{"formula": "GaPt3Sr3", "sg": "C2/m", "xc": "r2SCAN", "unit-cell volume (28 atoms) [Å³]": 695.5}
{"formula": "mackinawite (ferrous sulfide)", "xc": "r2SCAN", "unit-cell volume (Z = 2) [Å³]": 78.00, "volume per atom [Å³]": 19.50}
{"formula": "ZnBeO2", "sg": "I-42d", "xc": "MACE-MPA-0 (machine-learned potential)", "unit-cell volume [Å³]": 149.4, "number of formula units Z": 4}
{"formula": "calcium fluoride", "sg": "P-62m", "xc": "r2SCAN+rVV10", "unit-cell volume [Å³]": 107.6, "number of formula units Z": 3}
{"formula": "Rb4AgPbBi2", "sg": "Pma2", "xc": "PBEsol", "unit-cell volume (Z = 2) [Å³]": 651.5, "volume per atom [Å³]": 40.72}
{"formula": "SnGeO4", "sg": "P2_1/c", "xc": "PET-OMat-S (machine-learned potential)", "unit-cell volume [Å³]": 133.6, "number of atoms in the cell": 12}
{"formula": "Mo3NbC2N2", "sg": "Pm", "xc": "r2SCAN", "unit-cell volume [Å³]": 83.77, "number of formula units Z": 1, "volume per atom [Å³]": 10.47}
{"formula": "In2SiS", "sg": "I-42d", "xc": "PBEsol", "unit-cell volume (16 atoms) [Å³]": 428.1}
{"formula": "AlIrTiCa", "sg": "F-43m", "xc": "LDA", "unit-cell volume [Å³]": 255.4, "number of atoms in the cell": 16}
{"formula": "CdMgSSe", "sg": "Pmn2_1", "xc": "SevenNet-l3i5 (machine-learned potential)", "unit-cell volume [Å³]": 211.2, "number of formula units Z": 2, "volume per atom [Å³]": 26.40}
{"formula": "CrW2NbAs2", "sg": "P4mm", "xc": "PET-OMat-S (machine-learned potential)", "unit-cell volume (6 atoms) [Å³]": 95.04, "volume per atom [Å³]": 15.84}
{"formula": "YAsSe", "sg": "Pnma", "xc": "r2SCAN", "unit-cell volume [Å³]": 269.5, "number of atoms in the cell": 12}
{"formula": "Zn4SeS3", "sg": "P-43m", "xc": "PET-MAD-S 1.6 (machine-learned potential)", "unit-cell volume [Å³]": 162.9, "number of formula units Z": 1, "volume per atom [Å³]": 20.36}
{"formula": "Mg2SSe", "sg": "R3m", "xc": "PBE+D3", "unit-cell volume (hexagonal axes) [Å³]": 296.4, "number of formula units Z": 3}
{"formula": "Zn5Au5Ba2", "sg": "Pmmm", "xc": "r2SCAN", "unit-cell volume (12 atoms) [Å³]": 253.0, "volume per atom [Å³]": 21.08}
{"formula": "La4Te3S", "sg": "Pm-3m", "xc": "r2SCAN+rVV10", "unit-cell volume [Å³]": 254.9, "number of formula units Z": 1, "volume per atom [Å³]": 31.86}
{"formula": "tungsten phosphide", "sg": "P6_3/mmc", "xc": "r2SCAN", "unit-cell volume [Å³]": 57.77, "number of formula units Z": 2, "volume per atom [Å³]": 14.44}
{"formula": "GaNiS2", "sg": "P-4m2", "xc": "r2SCAN", "unit-cell volume (4 atoms) [Å³]": 71.68, "volume per atom [Å³]": 17.92}
{"formula": "SnHgCu4", "sg": "C2/m", "xc": "PET-MAD-S 1.6 (machine-learned potential)", "unit-cell volume [Å³]": 178.3, "number of formula units Z": 2}
{"formula": "Pt3Ru6NbTa2", "sg": "C2/m", "xc": "SevenNet-0 (machine-learned potential)", "unit-cell volume (Z = 2) [Å³]": 364.1}
{"formula": "Hg6SSe4Te", "sg": "P3m1", "xc": "r2SCAN", "unit-cell volume (12 atoms) [Å³]": 359.2, "volume per atom [Å³]": 29.94}
{"formula": "Fe2TlKBr8", "sg": "P-1", "xc": "r2SCAN+U+rVV10", "unit-cell volume (12 atoms) [Å³]": 420.5}
{"formula": "Sn2Si3Ge5", "sg": "I-4m2", "xc": "PET-OMat-S (machine-learned potential)", "unit-cell volume [Å³]": 497.9, "number of formula units Z": 2}
{"formula": "Y2NiAlO6", "sg": "R-3", "xc": "SevenNet-0 (machine-learned potential)", "unit-cell volume (hexagonal axes) [Å³]": 324.8, "number of atoms in the cell": 30}
{"formula": "Cr2Ga2Bi2O9", "sg": "Pbam", "xc": "r2SCAN+U", "unit-cell volume [Å³]": 391.8, "number of formula units Z": 2, "volume per atom [Å³]": 13.06}
{"formula": "Th2SiGe", "sg": "Pmc2_1", "xc": "r2SCAN", "unit-cell volume (8 atoms) [Å³]": 201.2}
{"formula": "sodium indate", "sg": "R-3m", "xc": "PET-MAD-S 1.6+D3(BJ) (machine-learned potential)", "unit-cell volume (hexagonal axes, Z = 3) [Å³]": 145.5}
{"formula": "MoGeSi", "sg": "P4/nmm", "xc": "r2SCAN", "unit-cell volume (Z = 2) [Å³]": 85.26}
{"formula": "Fe4BP", "sg": "P-6", "xc": "r2SCAN", "unit-cell volume (18 atoms) [Å³]": 182.7}
{"formula": "B2Ga2Al3Sb7", "sg": "R3m", "xc": "PET-OMat-S (machine-learned potential)", "unit-cell volume (hexagonal axes) [Å³]": 1124, "number of atoms in the cell": 42}
{"formula": "GaFeGe", "sg": "F-43m", "xc": "PBEsol", "unit-cell volume [Å³]": 175.0, "number of formula units Z": 4}
{"formula": "beta-lithium aluminide", "xc": "vdW-DF3-opt2", "unit-cell volume (Z = 8) [Å³]": 253.6}